r²SCAN predicts that GaZn16Mg2 (space group R3m, no. 160) has a plasma energy ħω_p of 5.51 eV, a √⟨v_F²⟩ of 8.32 ×10⁵ m/s, a figure of merit ρ0λ of 14.3 ×10⁻¹⁶ Ω m², a minimum plasma frequency of 5.50 eV, a largest intraband plasma frequency of 5.53 eV and a product of bulk resistivity and mean free path (ρ0λ) along the optimal axis of 14.2 ×10⁻¹⁶ Ω m². r²SCAN gives AuAg2Mn (space group Pmm2, no. 25) a plasma energy ħω_p of 5.67 eV, a √⟨v_F²⟩ of 7.79 ×10⁵ m/s, a figure of merit ρ0λ of 12.5 ×10⁻¹⁶ Ω m², a minimum plasma frequency of 5.30 eV, a largest intraband plasma frequency of 5.99 eV and a product of bulk resistivity and mean free path (ρ0λ) along the optimal axis of 11.1 ×10⁻¹⁶ Ω m². r²SCAN gives ZnTiZr2N (space group P4/mmm, no. 123) a plasma energy ħω_p of 3.01 eV, a √⟨v_F²⟩ of 3.80 ×10⁵ m/s, a figure of merit ρ0λ of 21.7 ×10⁻¹⁶ Ω m², a minimum plasma frequency of 3.00 eV, a largest intraband plasma frequency of 3.02 eV and a product of bulk resistivity and mean free path (ρ0λ) along the optimal axis of 20.7 ×10⁻¹⁶ Ω m². r²SCAN gives Pt3SrO4 (space group Pm-3n, no. 223) a plasma energy ħω_p of 1.71 eV, a √⟨v_F²⟩ of 3.39 ×10⁵ m/s and a figure of merit ρ0λ of 61.7 ×10⁻¹⁶ Ω m². r²SCAN+rVV10 predicts that rock-salt NdSe (space group Fm-3m) has a plasma energy ħω_p of 6.49 eV, a √⟨v_F²⟩ of 9.32 ×10⁵ m/s and a figure of merit ρ0λ of 11.4 ×10⁻¹⁶ Ω m². r²SCAN predicts that Zn3V4Sc2N3 (space group C2/c, no. 15) has a plasma energy ħω_p of 1.76 eV, a √⟨v_F²⟩ of 1.69 ×10⁵ m/s, a figure of merit ρ0λ of 28.9 ×10⁻¹⁶ Ω m², a minimum plasma frequency of 1.52 eV, a largest intraband plasma frequency of 1.93 eV and a product of bulk resistivity and mean free path (ρ0λ) along the optimal axis of 25.1 ×10⁻¹⁶ Ω m². r²SCAN gives Ti3Zr2Hf2 (space group C2/m, no. 12) a plasma energy ħω_p of 2.94 eV, a √⟨v_F²⟩ of 2.47 ×10⁵ m/s, a figure of merit ρ0λ of 15.1 ×10⁻¹⁶ Ω m², a minimum plasma frequency of 2.31 eV, a largest intraband plasma frequency of 3.23 eV and a product of bulk resistivity and mean free path (ρ0λ) along the optimal axis of 12.8 ×10⁻¹⁶ Ω m². r²SCAN predicts that Ba3Au4Si4 (space group C2/m) has a plasma energy ħω_p of 3.15 eV, a √⟨v_F²⟩ of 4.26 ×10⁵ m/s, a figure of merit ρ0λ of 22.3 ×10⁻¹⁶ Ω m², a minimum plasma frequency of 2.82 eV, a largest intraband plasma frequency of 3.72 eV and a product of bulk resistivity and mean free path (ρ0λ) along the optimal axis of 16.8 ×10⁻¹⁶ Ω m².